Within r2SCAN, La on Hf's site next to Y on Hf's site in HfZrO4 (space group Pc) (an ordered alloy) is found to have a metastable ε(0/-) − Ev of 0.40 eV and a metastable ε(-/2-) − Ev of 0.32 eV.

The V_O–V_O complex in polar orthorhombic HfO2 (space group Pca21, #29) was studied in HSE06, where its metastable ε(4+/3+) − Ev equals 3.78 eV, its metastable Ec − ε(4+/3+) equals 2.30 eV, its metastable ε(3+/2+) − Ev equals 3.56 eV, its metastable Ec − ε(3+/2+) equals 2.53 eV, its metastable ε(0/-) − Ev equals 5.17 eV and its metastable Ec − ε(0/-) equals 0.91 eV.

The C_O–Hf_Zr complex in monoclinic ZrO2 (space group P21/c, #14) was studied in HSE06, where its metastable ε(+/0) − Ev equals 3.04 eV, its metastable Ec − ε(+/0) equals 2.17 eV, its metastable ε(0/-) − Ev equals 3.03 eV, its metastable Ec − ε(0/-) equals 2.18 eV, its metastable ε(-/2-) − Ev equals 2.79 eV and its metastable Ec − ε(-/2-) equals 2.41 eV.

The As_Si–O_i complex in 4H-SiC was studied in r2SCAN, where its metastable ε(+/0) − Ev equals 2.49 eV and its metastable ε(0/-) − Ev equals 0.89 eV.